Computed values

| Compound | Space group | Functional | Result |
|---|---|---|---|
| ScNiRhIr | Pmmm | r²SCAN | elastic modulus c44 136 GPa; elastic modulus c55 129 GPa; elastic modulus c66 125 GPa |
| PtSrBaO₃ | C2/m | r²SCAN | elastic modulus c46 4.1 GPa |
| Y6SbP3S2 | C2/m | r²SCAN | elastic modulus c11 187 GPa; elastic modulus c12 30.8 GPa; elastic modulus c13 35.9 GPa; elastic modulus c22 160 GPa; elastic modulus c23 67.6 GPa; elastic modulus c33 153 GPa |
| Pt₄Pd₅V | C2/m | r²SCAN | elastic modulus c44 91.4 GPa; elastic modulus c55 92.4 GPa; elastic modulus c66 55.0 GPa; elastic modulus c15 -16.8 GPa; elastic modulus c25 -9.9 GPa; elastic modulus c35 19.2 GPa |
| NbHfO₄ | P2₁/c | r²SCAN | elastic modulus c46 -59.4 GPa |
| C₂₀H₈CoN₆S₈ | P1̄ | r2SCAN+rVV10 | elastic modulus c11 16.6 GPa; elastic modulus c12 7.7 GPa; elastic modulus c13 12.7 GPa; elastic modulus c22 19.6 GPa; elastic modulus c23 7.7 GPa; elastic modulus c33 33.6 GPa |
| ZnCdS₂ | Pna2₁ | r²SCAN | elastic modulus c11 101 GPa; elastic modulus c12 55.9 GPa; elastic modulus c13 44.8 GPa; elastic modulus c22 103 GPa; elastic modulus c23 47.3 GPa; elastic modulus c33 119 GPa |
| Cu5(SeO3)4Cl2 | P21/c | r²SCAN | elastic modulus c11 89.1 GPa; elastic modulus c12 18.5 GPa; elastic modulus c13 37.8 GPa; elastic modulus c22 50.8 GPa; elastic modulus c23 22.5 GPa; elastic modulus c33 65.2 GPa |
| GeV₄Te₄S₄ | F4̄3m | r²SCAN | elastic modulus c11 67.4 GPa; elastic modulus c12 26.9 GPa; elastic modulus c44 35.9 GPa |
| TiHf₃Sc₂N₆ | C2/m | r²SCAN | elastic modulus c46 -5.7 GPa |
| Zn₃Se₂S | Cc | r²SCAN | elastic modulus c46 -11.6 GPa |
| Ga₅Rh₆ | Immm | r²SCAN | elastic modulus c11 321 GPa; elastic modulus c12 136 GPa; elastic modulus c13 136 GPa; elastic modulus c22 305 GPa; elastic modulus c23 133 GPa; elastic modulus c33 306 GPa |
| TaMnMg₂O₆ | P1 | r2SCAN+U | elastic modulus c44 84.0 GPa; elastic modulus c55 96.3 GPa; elastic modulus c66 97.3 GPa; elastic modulus c14 3.7 GPa; elastic modulus c15 -6.8 GPa; elastic modulus c16 14.6 GPa |
| nickel monogermanide | P6₃/mmc | r²SCAN | elastic modulus c11 201 GPa; elastic modulus c12 146 GPa; elastic modulus c13 109 GPa; elastic modulus c33 269 GPa; elastic modulus c44 101 GPa |
| MnNa₂P₅O₁₅ | P2₁/m | r2SCAN+U | elastic modulus c11 69.0 GPa; elastic modulus c12 23.0 GPa; elastic modulus c13 16.8 GPa; elastic modulus c22 92.2 GPa; elastic modulus c23 20.0 GPa; elastic modulus c33 71.0 GPa |
| caesium pentafluorotellurate(IV) | Pnma | r²SCAN | elastic modulus c11 12.6 GPa; elastic modulus c12 11.1 GPa; elastic modulus c13 10.7 GPa; elastic modulus c22 22.1 GPa; elastic modulus c23 12.3 GPa; elastic modulus c33 28.5 GPa |
| vanadium(III) oxyfluoride | P2₁ | r2SCAN+U and HSE06 | elastic modulus c11 204 GPa; elastic modulus c12 145 GPa; elastic modulus c13 127 GPa; elastic modulus c22 209 GPa; elastic modulus c23 129 GPa; elastic modulus c33 330 GPa |
| IrMg₂ | Cmcm | r²SCAN | elastic modulus c11 163 GPa; elastic modulus c12 98.7 GPa; elastic modulus c13 70.4 GPa; elastic modulus c22 188 GPa; elastic modulus c23 45.3 GPa; elastic modulus c33 203 GPa |
| In₃Zn₃Zr₂ | Pmmm | r²SCAN | elastic modulus c11 182 GPa; elastic modulus c12 63.3 GPa; elastic modulus c13 57.8 GPa; elastic modulus c22 177 GPa; elastic modulus c23 57.8 GPa; elastic modulus c33 171 GPa |
| SnIn₃Ba₂ | Cm | r²SCAN | elastic modulus c11 68.5 GPa; elastic modulus c12 17.1 GPa; elastic modulus c13 18.2 GPa; elastic modulus c22 70.0 GPa; elastic modulus c23 27.7 GPa; elastic modulus c33 43.7 GPa |
| MgGa2TeS6 | C2/c | r²SCAN | elastic modulus c46 5.0 GPa |
| Al₂GaTe₃ | C2/m | r2SCAN+rVV10 | elastic modulus c46 7.8 GPa |
| Zr4Si3Sb5 | P-4m2 | r²SCAN | elastic modulus c11 192 GPa; elastic modulus c12 62.5 GPa; elastic modulus c13 57.4 GPa; elastic modulus c33 216 GPa; elastic modulus c44 74.1 GPa; elastic modulus c66 104 GPa |
| rhodium diselenide | Pnma | r²SCAN | elastic modulus c11 158 GPa; elastic modulus c12 83.4 GPa; elastic modulus c13 58.7 GPa; elastic modulus c22 184 GPa; elastic modulus c23 52.8 GPa; elastic modulus c33 187 GPa |